Q: What does PET-OMat-S (machine-learned potential) give for CsRbLi2Cd2Te4 (C222)?
A: The cell volume V is 689.2 Å³ and the number of atoms in the cell is 20.

Task: estimate the PET-OMat-S (machine-learned potential) result for Be12Ta (I4/mmm, #139).
Answer: unit cell volume 224.6 Å³ and number of atoms in the cell 26

Q: What does r2SCAN+rVV10 give for Rb3LiNp3Se8 (R-3m)?
A: The volume of the unit cell (hexagonal axes) is 1432 Å³, the number of formula units Z is 3 and the volume per atom is 31.82 Å³.

Q: What does HSE06 give for SrBiFeSnO6 (R3, #146) (remark: not the ground state)?
A: The cell volume V (hexagonal axes) is 386.4 Å³ and the number of formula units Z is 3.